First-principles data

## PdPtCo6 (space group P4/mmm), under uniaxial strain of +3.6% in the [110] direction, other dimensions fixed
MACE-MPA-0 (machine-learned potential) results
uniaxial stress, positive in tension: 10.90 GPa